Simulation summary

compound & symmetry & case & method & remark & result & observed \\
\hline
titanium monoaluminide (TiAl) & No. 227 & - & PBEsol+DMFT & - & coefficient of the T-linear term in the electronic heat capacity 11.114 mJ/(mol K²) & - \\
Ir$_{3}$NiAu & No. 13 & 2 + 2 superlattice & PBEsol+DMFT & - & coefficient of the T-linear term in the electronic heat capacity 19.470 mJ/(mol K²) & - \\
InScO$_{3}$ & No. 161 & - & PET-OMAD-S (machine-learned potential) & - & lowest optical phonon frequency at Γ (imaginary shown as negative) 138.1 cm⁻¹; isotropically averaged linear thermal expansion coefficient (TEC) at 300 K 7.771 ppm/°C; α$_{⊥c}$(300 K) 5.378 ppm/°C; CTE ∥ c at 300 K 12.56 ppm/°C; thermodynamic Grüneisen parameter γ$_{th}$ at 300 K 1.414; molar heat capacity at constant pressure and 300 K 100.30 J/(mol K) & - \\
ordered In$_{0.2}$Ga$_{0.4}$Al$_{0.4}$As & No. 44 & - & GGA-PBEsol & - & lowest optical phonon frequency at Γ (imaginary shown as negative) 49.91 cm⁻¹; isotropically averaged linear thermal expansion coefficient (TEC) at 300 K 4.450 ppm/°C; thermodynamic Grüneisen parameter γ$_{th}$ at 300 K 0.562; molar heat capacity at constant pressure and 300 K 45.90 J/(mol K); entropy (298.15 K) 65.02 J/(mol K) & - \\
BaRu$_{4}$B$_{4}$ & No. 86 & - & r2SCAN meta-GGA & - & energy above the ground-state hull 74 meV/atom; atomization energy per atom 6.06 eV atom⁻¹; total density of states (TDOS) at E$_{F}$ 0.73 per eV per atom; γ$_{band}$ 15.48 mJ/(mol K²); density ρ 8.25 g cm⁻³ & - \\
ordered Hf$_{0.5}$Ti$_{0.5}$PdCuIn & No. 115 & - & r2SCAN meta-GGA & - & energy above the ground-state hull 21 meV/atom; atomization energy per atom 4.42 eV atom⁻¹; total density of states (TDOS) at E$_{F}$ 0.42 per eV per atom; γ$_{band}$ 3.96 mJ/(mol K²); density ρ 10.15 g cm⁻³; ΔH$_{f}$ (incl. SOC) -0.440 eV atom⁻¹ & - \\
BaPd$_{2}$In$_{3}$ & No. 63 & element: In & r2SCAN, harmonic, at constant volume & - & molar heat capacity at constant volume at 298 K (harmonic, r²SCAN) 145.8 J/(mol K) & - \\
Pt$_{2}$Al$_{3}$:In (5 In_Al per 12 Al sites) & - & - & r2SCAN meta-GGA & it fails the test of stability & volume change on formation from the elements -3.26 %; formation energy relative to the pure elements -0.8558 eV/atom; energy with respect to the most stable combination of other phases 0.0560 eV/atom & - \\
EuRu$_{2}$Si$_{2}$ & No. 139 & - & r2SCAN meta-GGA & - & heat capacity at constant volume (50 K) 27.0 J/(mol K); heat capacity at constant volume (100 K) 61.5 J/(mol K); heat capacity at constant volume (200 K) 97.5 J/(mol K); heat capacity at constant volume (298 K) 110.5 J/(mol K); heat capacity at constant volume (600 K) 121.0 J/(mol K); heat capacity at constant volume (1000 K) 123.5 J/(mol K) & - \\
Pt$_{5}$Ge & No. 12 & - & r2SCAN meta-GGA & - & energy above the ground-state hull 16 meV/atom; atomization energy per atom 5.58 eV atom⁻¹; total density of states (TDOS) at E$_{F}$ 0.67 per eV per atom; γ$_{band}$ 9.42 mJ/(mol K²); density ρ 18.93 g cm⁻³; ΔH$_{f}$ (incl. SOC) -0.172 eV atom⁻¹ & - \\
Nd$_{2}$As$_{4}$O$_{9}$ & No. 2 & - & r2SCAN meta-GGA & - & heat capacity at constant volume (50 K) 66 J/(mol K); heat capacity at constant volume (100 K) 146 J/(mol K); heat capacity at constant volume (200 K) 242 J/(mol K); heat capacity at constant volume (298 K) 292 J/(mol K); heat capacity at constant volume (600 K) 348 J/(mol K); heat capacity at constant volume (1000 K) 364 J/(mol K) & - \\
Sr$_{2}$Zn$_{3}$GaSn$_{4}$ & No. 115 & - & r2SCAN meta-GGA & - & energy above the ground-state hull 22 meV/atom; atomization energy per atom 2.77 eV atom⁻¹; total density of states (TDOS) at E$_{F}$ 0.23 per eV per atom; γ$_{band}$ 5.4 mJ/(mol K²); density ρ 6.13 g cm⁻³; ΔH$_{f}$ (incl. SOC) -0.384 eV atom⁻¹ & - \\
amorphous Ge20Sb7S50Te23 & - & - & r2SCAN+rVV10 & a learned potential made the glass & phonon entropy at 300 K 4.41 k_B per atom; zero-point vibrational energy 34.8 meV/atom & - \\
LaPtPdIn$_{2}$ & No. 129 & - & PBEsol+DMFT & - & coefficient of the T-linear term in the electronic heat capacity 6.845 mJ/(mol K²) & - \\
Sr$_{3}$Mg$_{3}$In$_{8}$ & No. 71 & - & r2SCAN meta-GGA & - & energy above the ground-state hull 13 meV/atom; atomization energy per atom 2.56 eV atom⁻¹; total density of states (TDOS) at E$_{F}$ 0.32 per eV per atom; γ$_{band}$ 10.5 mJ/(mol K²); density ρ 5.43 g cm⁻³ & - \\
Sc$_{3}$Te$_{4}$ & No. 55 & - & r2SCAN+rVV10 & - & energy above the ground-state hull 0.0 meV/atom; atomization energy per atom 4.69 eV atom⁻¹; total density of states (TDOS) at E$_{F}$ 0.35 per eV per atom; γ$_{band}$ 5.74 mJ/(mol K²); density ρ 5.38 g cm⁻³; ΔH$_{f}$ (incl. SOC) -1.446 eV atom⁻¹ & - \\
La2AgSi & Amm2 & - & r2SCAN meta-GGA & - & energy above the ground-state hull 50 meV/atom; atomization energy per atom 4.36 eV atom⁻¹; total density of states (TDOS) at E$_{F}$ 0.64 per eV per atom; γ$_{band}$ 6.00 mJ/(mol K²); density ρ 6.19 g cm⁻³ & - \\
Mg$_{3}$VO$_{4}$ & No. 65 & - & r2SCAN+U & - & heat capacity at constant volume (50 K) 4.8 J/(mol K); heat capacity at constant volume (100 K) 36.0 J/(mol K); heat capacity at constant volume (200 K) 110.4 J/(mol K); heat capacity at constant volume (298 K) 149.6 J/(mol K); heat capacity at constant volume (600 K) 184.8 J/(mol K); heat capacity at constant volume (1000 K) 194.4 J/(mol K) & - \\
NbRhSb & No. 216 & - & PBEsol+DMFT & - & coefficient of the T-linear term in the electronic heat capacity 16.419 mJ/(mol K²) & - \\
Ti$_{2}$TaMo$_{3}$ & No. 65 & - & r2SCAN meta-GGA & - & energy above the ground-state hull 85 meV/atom; atomization energy per atom 5.77 eV atom⁻¹; total density of states (TDOS) at E$_{F}$ 1.53 per eV per atom; γ$_{band}$ 21.66 mJ/(mol K²); density ρ 9.74 g cm⁻³; ΔH$_{f}$ (incl. SOC) -0.064 eV atom⁻¹ & - \\
VWIn & No. 156 & on the lattice of VWAl & PBEsol+DMFT & - & coefficient of the T-linear term in the electronic heat capacity 2.016 mJ/(mol K²) & - \\
Cr$_{7}$Ni & No. 229 & - & PBEsol+DMFT & - & coefficient of the T-linear term in the electronic heat capacity 20.808 mJ/(mol K²) & - \\
disodium thiosulfate (Na$_{2}$S$_{2}$O$_{3}$) & No. 14 & - & r2SCAN meta-GGA & - & heat capacity at constant volume (50 K) 34.3 J/(mol K); heat capacity at constant volume (100 K) 74.2 J/(mol K); heat capacity at constant volume (200 K) 112.0 J/(mol K); heat capacity at constant volume (298 K) 131.6 J/(mol K); heat capacity at constant volume (600 K) 157.5 J/(mol K); heat capacity at constant volume (1000 K) 167.3 J/(mol K) & heat capacity = 146 J/(mol K) (298 K) \\
CuSc$_{2}$Se$_{4}$ & No. 227 & - & r2SCAN meta-GGA & - & energy above the ground-state hull 51 meV/atom; atomization energy per atom 4.57 eV atom⁻¹; total density of states (TDOS) at E$_{F}$ 0.38 per eV per atom; γ$_{band}$ 6.30 mJ/(mol K²); density ρ 4.84 g cm⁻³ & - \\